Simulation summary

aluminum tantalate (space group Pnc2, No. 30), negative charge carriers (e⁻) by HSE06 + SOC -> absolute Seebeck coefficient S(T = 900 K) at doping level N = 1e+18 cm⁻³ -858 μV/K, absolute Seebeck coefficient S(T = 900 K) at doping level N = 1e+19 cm⁻³ -660 μV/K, absolute Seebeck coefficient S(T = 900 K) at doping level N = 1e+20 cm⁻³ -462 μV/K, absolute Seebeck coefficient S(T = 900 K) at doping level N = 1e+21 cm⁻³ -263 μV/K
KLi2Ga2Ge2 (space group R-3m, No. 166) by r2SCAN -> free-carrier plasma frequency 2.39 eV, root mean square (RMS) electron velocity on the Fermi surface 4.94 ×10⁵ m/s, ρλ 46.2 ×10⁻¹⁶ Ω m², plasma frequency along the direction where it is lowest 1.53 eV, max. plasma freq. 2.72 eV, figure of merit ρλ along the optimal transport axis 38.2 ×10⁻¹⁶ Ω m²
Mn2Pd3O8 (space group C2/m, No. 12), T = 600 K by r²SCAN+U -> lattice contribution to the thermal conductivity along a within one grain of size 100 nm 3.1 W/m·K, κL along b in a single 100 nm grain 6.3 W/m·K, single-grain lattice thermal conductivity κl (c axis, 100 nm grain) 6.4 W/m·K
V2Pd4Au3 (space group C2/m, No. 12) by r2SCAN -> theoretical bandgap energy 0.00 eV
Sr6Al7O16F (space group I-42d), Li on Sr's site, site 8d at 0.64 0.25 0.12, in the growth that favours it most by r²SCAN with HSE06 band edges (remark: further charges may be stable) -> formation energy for EF in the middle of the band gap 1.40 eV
zirconia (space group Pnma, No. 62), T = 300 K by r2SCAN -> phononic part of the thermal conductivity for heat flow along the crystallographic a axis 10 W/m·K, κL along b 15 W/m·K, c-axis lattice thermal conductivity 12 W/m·K [expt.: ZrO2 (phase not stated): thermal conductivity = 1.97 W/(m K), thermal conductivity = 2.09 W/(m K)]
Cs2PbCuF6 (space group I4/mmm, No. 139) by r²SCAN+U -> distance between the nearest copper and fluorine atoms 1.94 Å, distance between the nearest lead and fluorine atoms 2.40 Å, distance between the nearest cesium and fluorine atoms 3.11 Å
In3N2As (space group I-4m2, No. 119) by PBEsol -> density of states within about 0.2 eV of the Fermi energy 0.180 states/eV per atom
Gd2S3-type Y2O3 (space group Pnma), interstitial O by r²SCAN, against HSE06's band edges -> acceptor ionization energy ΔEA from the valence band edge 1.71 eV, deepest defect level measured from the nearest band edge 1.71 eV
Sn4SSe3 (space group R-3m, No. 166) by PBEsol -> softest optical mode frequency at q = 0 (negative if unstable) 29.13 cm-1
V2MoTe6 (space group C2/m, No. 12) by r²SCAN+rVV10 -> volume scaling exponent of the magnetic moment 1.09, bulk modulus under hydrostatic loading 31.5 GPa
Ta6Nb5Au (space group Immm, No. 71) by r2SCAN -> bare conduction-electron plasma energy Ep 4.01 eV, minimum unscreened plasma energy over polarizations 3.75 eV, lowest plasmon excitation energy 21.30 eV, negative of the ratio of the real to the imaginary part of the permittivity at 633 nm 0.47, solar absorptivity of the opaque material 32 %, luminous transmittance of a 10 nm thick film 23 %